r2SCAN+rVV10 run on NiTh5Se4 (I4/m) finished: CIE 1976 lightness = 72, CIELAB a* (+ red, − green) = 7, b* (CIELAB color) = 21, CIELAB chroma C* = 22
r²SCAN run on Sc₂HfTiP₄ (No. 10) finished: CIE 1976 lightness = 68, CIELAB a* (+ red, − green) = -1, b* (CIELAB color) = -1, CIELAB chroma C* = 1
r²SCAN run on Ca₃Cu₂Zn (No. 123) finished: CIE 1976 lightness = 77, CIELAB a* (+ red, − green) = 6, b* (CIELAB color) = 9, CIELAB chroma C* = 11
r²SCAN run on Ca₄Au₃Sn (No. 166) finished: CIE 1976 lightness = 86, CIELAB a* (+ red, − green) = -3, b* (CIELAB color) = 23, CIELAB chroma C* = 23
r²SCAN run on Sc₆SbAs₅ (No. 12) finished: CIE 1976 lightness = 71, CIELAB a* (+ red, − green) = 0.00, b* (CIELAB color) = 1, CIELAB chroma C* = 1
r²SCAN run on Ca3RhN3 (P63/m) finished: CIE 1976 lightness = 59, CIELAB a* (+ red, − green) = -3, b* (CIELAB color) = -4, CIELAB chroma C* = 5
r²SCAN run on CrFe7 (Fm-3m) finished: CIE 1976 lightness = 81, CIELAB a* (+ red, − green) = -3, b* (CIELAB color) = 3, CIELAB chroma C* = 5
r²SCAN run on CaPt₃Si (No. 107) finished: CIE 1976 lightness = 81, CIELAB a* (+ red, − green) = 0.00, b* (CIELAB color) = 3, CIELAB chroma C* = 3
r²SCAN run on CaIrSiN (No. 129) finished: CIE 1976 lightness = 69, CIELAB a* (+ red, − green) = 0.00, b* (CIELAB color) = 18, CIELAB chroma C* = 18
r²SCAN run on Sc₂Zn₁₆Ga (No. 160) finished: CIE 1976 lightness = 82, CIELAB a* (+ red, − green) = 0.00, b* (CIELAB color) = -4, CIELAB chroma C* = 4
r²SCAN run on TaGaAl (No. 63) finished: CIE 1976 lightness = 73, CIELAB a* (+ red, − green) = 1, b* (CIELAB color) = -1, CIELAB chroma C* = 2
r²SCAN run on TiCrB₄ (No. 191) finished: CIE 1976 lightness = 77, CIELAB a* (+ red, − green) = 2, b* (CIELAB color) = 3, CIELAB chroma C* = 3
r²SCAN run on La₃W₂N₆ (No. 139) finished: CIE 1976 lightness = 52, CIELAB a* (+ red, − green) = -1, b* (CIELAB color) = -13, CIELAB chroma C* = 13
r²SCAN run on Y₅NiRu₄ (No. 123) finished: CIE 1976 lightness = 72, CIELAB a* (+ red, − green) = 4, b* (CIELAB color) = 6, CIELAB chroma C* = 7
r²SCAN run on Cu₄ZnSn (No. 216) finished: CIE 1976 lightness = 86, CIELAB a* (+ red, − green) = 4, b* (CIELAB color) = 2, CIELAB chroma C* = 5
r²SCAN run on LaTiIr₂Al (No. 119) finished: CIE 1976 lightness = 75, CIELAB a* (+ red, − green) = -2, b* (CIELAB color) = -3, CIELAB chroma C* = 4